Ni2MnGa (Fm-3m) / PBE / density 8.22 g/cm^3 / E_hull (compound itself excluded from the hull) 9 meV per atom / E_coh per atom 4.28 eV per atom / density of states at the Fermi energy 0.67 per eV per atom [experimental value: density = 8.22 g/cm³ (L2_1, single crystal, X-ray density from cell with a = 5.805 A, X-ray diffraction)]
CsCuTeSe₂ (#15) / r²SCAN+rVV10 / density 5.22 g/cm^3 / E_coh per atom 3.11 eV per atom
Rb₂FeO₃ (#63) / r²SCAN+U / density 3.82 g/cm^3 / E_hull (compound itself excluded from the hull) 51 meV per atom
Y₂In (#194) / r2SCAN / density 5.70 g/cm^3 / E_hull (compound itself excluded from the hull) -2 meV per atom / E_coh per atom 4.04 eV per atom
AlSbO₄ (#113) / PBE / density 5.54 g/cm^3 / E_coh per atom 5.13 eV per atom
HfCdAs₂ (#115) / r2SCAN / density 6.55 g/cm^3 / E_hull (compound itself excluded from the hull) 232 meV per atom / E_coh per atom 3.73 eV per atom
PrNiGe (#109) / PBE / density 7.25 g/cm^3 / E_hull (compound itself excluded from the hull) -39 meV per atom / density of states at the Fermi energy 0.80 per eV per atom
RbLiLu₂S₄ (#166) / r²SCAN+rVV10 / density 5.31 g/cm^3 / E_hull (compound itself excluded from the hull) 7 meV per atom / E_coh per atom 5.10 eV per atom
AlBP₂ (#156) / PBEsol / density 2.623 g/cm^3 / average nearest-neighbor distance ⟨dNN⟩ 2.080 angstrom / cell length a 3.488 angstrom / cell parameter along the c axis 5.993 angstrom / Al-site bond length averaged over the 4 nearest neighbours 2.290 angstrom
MnScAlO₄ (#160) / r²SCAN+U+rVV10 / density 4.09 g/cm^3 / E_hull (compound itself excluded from the hull) 48 meV per atom
Sb2O3 (Pnma) / r2SCAN / density 5.25 g/cm^3 / E_coh per atom 4.11 eV per atom [experimental value: Sb2O3 (orthorhombic, Pccn): density = 5.7 g/cm³ (approximate); Sb2O3 (phase not stated): cohesive energy = 4.14 eV per atom (heats of formation)]
NbRuSi (#46) / r2SCAN / density 8.40 g/cm^3 / E_hull (compound itself excluded from the hull) 20 meV per atom / E_coh per atom 6.51 eV per atom / density of states at the Fermi energy 0.63 per eV per atom